| Crystal | Symmetry | Functional | Remark | Result |
|---|---|---|---|---|
| KAg3Cl5F | Amm2, #38 | PET-MAD-S 1.6 (machine-learned potential) | - | conventional cell volume (20 atoms) 489.2 Å³; volume per atom 24.46 Å³ |
| lanthanum cobalt telluride (La5Co3Te4) | R-3m, #166 | r2SCAN | - | volume of the unit cell (hexagonal axes, 36 atoms) 1072 Å³ |
| Ag | Fm-3m | PW91 | - | unit cell volume 72.29 Å³; number of atoms in the cell 4 |
| cadmium cobalt oxide (CdCo3O4) | Pm-3m, #221 | PBEsol | not the ground state | cell volume V 82.39 Å³; number of formula units Z 1 |
| Au2HgSiSSe3 | Cm, #8 | r²SCAN-L | - | volume of the conventional unit cell 413.1 Å³; number of atoms in the cell 16; volume per atom 25.82 Å³ |
| scandium aluminum nitride (ScAlN2) | P4mm, #99 | PBEsol | - | volume of the conventional unit cell (12 atoms) 118.6 Å³ |
| rock-salt HgSe | Fm-3m, #225 | PBEsol | - | cell volume 182.9 Å³; number of atoms in the cell 8 |
| Nb3W5 intermetallic | R-3m, #166 | r2SCAN | - | volume of the conventional unit cell (hexagonal axes) 793.0 Å³; number of atoms in the cell 48 |
| InAlGa4PAs5 | Cm | GFN1-xTB (tight binding) | - | unit cell volume (Z = 2) 565.3 Å³ |
| potassium cadmium oxide (K2CdO2) | P21/c, #14 | r2SCAN | - | cell volume V (Z = 8) 770.0 Å³ |
| FeIr4Al3 intermetallic | P4/mmm, #123 | HSE06 | - | unit cell volume 107.2 Å³; number of atoms in the cell 8 |
| ZrRh2Pd | P4/mmm | r2SCAN | - | volume of the conventional unit cell 61.68 Å³; number of formula units Z 1 |
| nickel titanium oxide (Ni3TiO5) | P1, #1 | r²SCAN+U | - | unit cell volume 527.0 Å³; number of atoms in the cell 54 |
| lanthanum zinc oxide (La4Zn2O) | I4/mmm, #139 | PBEsol | - | volume of the unit cell 361.1 Å³; number of atoms in the cell 14; volume per atom 25.79 Å³ |
| RuGe | F-43m | LAK | - | cell volume (Z = 4) 172.0 Å³; volume per atom 21.51 Å³ |
| YIn3C3 | P63/mmc | PBEsol | - | volume of the conventional unit cell 223.9 Å³; number of atoms in the cell 14; volume per atom 15.99 Å³ |
| Sc4MgRh2Zn intermetallic | R-3m, #166 | r2SCAN | - | volume of the unit cell (hexagonal axes) 435.8 Å³; number of atoms in the cell 24 |
| Sc2Pd2Ag intermetallic | P4/mbm, #127 | PBEsol | - | unit cell volume (10 atoms) 179.2 Å³ |
| calcium tantalum oxide (CaTa2O4) | Cmcm, #63 | r2SCAN | - | cell volume V (28 atoms) 334.6 Å³ |
| KAlSeTe | I212121, #24 | r2SCAN | - | unit-cell volume (Z = 4) 523.2 Å³ |
| SrC3 | C2/m | r²SCAN+rVV10 | - | cell volume 848.6 Å³; number of atoms in the cell 64 |
| BaLuB2O6 | R-3, #148 | r2SCAN | - | unit cell volume (hexagonal axes, Z = 3) 415.9 Å³ |
| CrGa intermetallic | Fd-3m, #227 | HSE06+D3 | - | unit cell volume 235.2 Å³; number of atoms in the cell 16 |
| tantalum niobium nitride (TaNb3N4) | P-6m2, #187 | PET-MAD-S 1.6 (machine-learned potential) | - | volume of the conventional unit cell 85.37 Å³; number of formula units Z 1; volume per atom 10.67 Å³ |